Simulation summary

Ca₆Co₅O₁₅ (space group C2, no. 5) / r²SCAN+U / V/N 11.3 Å³ per atom
MAX-phase Nb₂GaC, +2.4% biaxial strain in the (11-20) plane / WC / V/N 14.6 Å³ per atom
Sr₂AgSn₃ (space group Cm, no. 8) / r2SCAN meta-GGA / EFG tensor eigenvalue Vzz for Ag -1.62 ×10²¹ V/m² / EFG asymmetry (Ag) 0.63
BAlNAs (space group R3m, no. 160) / DFT (PBEsol) / lowest q = 0 optical phonon frequency ν_opt (minus sign if imaginary) 19.19 cm-1
YTi₂Ge₂ (space group I4/mmm, no. 139) / r2SCAN meta-GGA / per-atom electron population of the occupied Y(4d) states 2.1 / Y 4d-band center vs. EF (occupied states) -2.32 eV / per-atom electron population of the occupied Ti(3d) states 2.9 / Ti 3d-band center vs. EF (occupied states) -1.55 eV / per-atom electron population of the occupied Ge(4s) states 1.3 / Ge 4s-band center vs. EF (occupied states) -9.06 eV
RuSbS (space group P2₁/c, no. 14) / r²SCAN+SOC (remark: The undoped crystal's own electrons and holes change the coefficient by 10 μV/K or more up to 10¹⁹ per cm³ at 900 K, and the second set's often at heavier doping and lower temperature too. Those values hang on the gap, and on giving electrons and holes the same relaxation time. r2SCAN usually makes a gap too narrow. HSE06 gives these bands a gap of 1.49 eV) / 600 K thermoelectric power (TEP) without doping 213 uV/K / 900 K thermoelectric power (TEP) without doping 93 uV/K
Ca2Au3AlGe4 (space group P-4m2) / r2SCAN meta-GGA / imaginary part of the dielectric constant due to interband transitions at 3 eV 19 / imaginary part of the dielectric constant due to interband transitions at 5 eV 6.6
Sr3Y(BO3)3 (space group R-3) / GW (G0W0 from r²SCAN) / calculated Eg^dir 7.60 eV / Z_VBM 0.79 / quasiparticle renormalization factor Z at the CBM 0.86 / calculated band gap with SOC 7.58 eV / calculated SOC-corrected minimum direct gap 7.59 eV
Ru₄Al₃Ge (space group Pmmm, no. 47) / r2SCAN meta-GGA / per-atom electron population of the occupied Ru(4d) states 7.6 / Ru 4d-band center vs. EF (occupied states) -2.23 eV / per-atom electron population of the occupied Al(3p) states 2.0 / Al 3p-band center vs. EF (occupied states) -3.84 eV / per-atom electron population of the occupied Ge(4s) states 1.2 / Ge 4s-band center vs. EF (occupied states) -9.93 eV
Eu₄Sb₂O (space group I4/mmm, no. 139) / r²SCAN+rVV10 (remark: metallic, and in good metals electrons carry most of the heat) / B/G ratio 1.59 / longitudinal wave speed cL 3.58 km s⁻¹ / shear-wave speed cs 2.10 km s⁻¹ / average sound velocity 2.32 km s⁻¹ / Debye temperature 228 K / minimum lattice thermal conductivity 0.47 W/m-K
NiPdNbTe3 (space group P21/m) / r²SCAN+rVV10 / L* value 73 / CIE 1976 a* coordinate -1 / CIELAB b* (+ yellow, − blue) -1 / CIE 1976 a,b chroma 1
Ti₃Mo₁₃ (space group Amm2, no. 38) / r2SCAN meta-GGA / C11 430 GPa / C12 146 GPa / C13 144 GPa / C22 368 GPa / C23 199 GPa / C33 374 GPa
Na₄Ag₂MnCl₈ (space group I4/mmm, no. 139), neutral Ag vacancy / r²SCAN+rVV10 / net magnetic moment of the vacancy supercell relative to the pristine supercell 0.04 Bohr magnetons
NaInSe₂(011̄2) grown on TaVO₅(010) / r²SCAN+rVV10 / separation work 0.63 J/m^2 / minimum distance across the interface d_min 2.13 Å / dipole potential step across the interface -1.40 eV
K₂BiScTe₄ (space group P2/m, no. 10) / r²SCAN shifted to the HSE06 gap+SOC / calculated blueshift of the absorption onset from the bandgap 0.04 eV / photon energy hν at the 10 per micron onset of direct absorption 1.84 eV / direct-transition absorption coefficient α(589 nm) 27 per μm / theoretical maximum power conversion efficiency of a 0.5 μm thick solar cell from direct absorption 31.0 %
yuanjiangite (AuSn), dilute-limit Ni incorporation / r2SCAN meta-GGA (remark: it replaces Au; with a chemical potential of -0.21 eV for the replaced atom) / solution energy referenced to the solute's elemental chemical potential -0.24 eV
Hf2PtS2Se4 (space group Cm), -2% uniaxial strain along [001] / OFR2 / calculated E_gap 0.84 eV
ZrAsP (space group P4/nmm, no. 129) / r2SCAN meta-GGA / V/N 17.9 Å³ per atom
BiMn₂O₂(PO₄) (space group Pnma, no. 62) / r²SCAN+U / average Bader charge of Bi 1.91 e / average Bader charge of Mn 1.57 e / average Bader charge of P 3.87 e / average Bader charge of O -1.49 e
Ru₃As₂ (space group P3̄m1, no. 164), on the lattice of Ru3P2 / r2SCAN meta-GGA / lowest q = 0 optical phonon frequency ν_opt (minus sign if imaginary) 156.2 cm-1
Ba₃In₃Al₂ (space group Cmcm, no. 63) / r2SCAN meta-GGA / bare conduction-electron plasma energy Ep 2.13 eV / lowest of the three principal unscreened plasma energies 1.68 eV / lowest plasmon energy ħω_pl 10.39 eV / αs (opaque sample) 46 % / T_vis of a 10 nm film 20 % / width of the hyperbolic frequency range 0.00 eV
NbCuSiSb (space group Cmcm) / r²SCAN+rVV10 / crystal density 7.28 g/cm3 / energy above the convex hull of competing phases 417 meV/atom / cohesive energy Ec 4.62 eV/atom / density of states at the Fermi energy 0.45 per eV per atom
BiMgF₅ (space group Immm, no. 71) / r2SCAN meta-GGA / minimum magnesium–fluorine bond distance d_min 1.95 Å / minimum bismuth–fluorine bond distance d_min 2.19 Å
Nb₂Fe₃Sn (space group P6₃/mmc, no. 194) / r2SCAN meta-GGA / imaginary part of the dielectric constant due to interband transitions at 0.5 eV 102 / imaginary part of the dielectric constant due to interband transitions at 0.75 eV 61 / imaginary part of the dielectric constant due to interband transitions at 1 eV 41 / imaginary part of the dielectric constant due to interband transitions at 1.25 eV 33 / imaginary part of the dielectric constant due to interband transitions at 1.5 eV 29 / imaginary part of the dielectric constant due to interband transitions at 2 eV 23
Fe₄ZnAl₅ (space group Pmmm, no. 47) / r2SCAN meta-GGA / resistivity–mean free path product along the worst axis 38.9 ×10⁻¹⁶ Ω m²
Sc2Ti2WAl3 (space group I-4m2) / HSE06 hybrid DFT / calculated E_gap 0.00 eV
FrCuVF₆ (space group Imma, no. 74) / r²SCAN+U / average Bader charge of Fr 0.96 e / average Bader charge of Cu 1.44 e / average Bader charge of V 2.13 e / average Bader charge of F -0.76 e
2H-WSe2 (space group P63/mmc), Ru on W's site / DD-RSH-CAM / E(0/1+) - E_VBM 0.49 eV / donor ionization energy (0/1+) 1.03 eV / acceptor ionization energy (1−/0) 1.35 eV / E_CBM - E(1−/0) 0.17 eV
LiIn₇Te₄Se₁₆ (space group I4̄, no. 82) / HSE06 hybrid DFT / calculated E_gap 0.00 eV
SrRu₂Ge₂ (space group I4/mmm, no. 139) / DFT (PBEsol) (remark: doubtful: it relaxed to a cell whose proportions differ from the given one's by over 8%) / V/N 18.7 Å³ per atom
GaHfN₂ (space group R3̄m, no. 166) / r2SCAN meta-GGA / crystal density 8.29 g/cm3 / energy above the convex hull of competing phases 401 meV/atom / cohesive energy Ec 5.60 eV/atom / density of states at the Fermi energy 0.19 per eV per atom
α-Tl₂TeO₃ (space group Pban, no. 50) / r²SCAN+rVV10 shifted to the HSE06 gap / index of refraction along a at a wavelength of 589 nm 2.48 / refractive index for 589 nm light polarised parallel to the b-axis 2.50 / refractive index along the c axis at 589 nm 2.51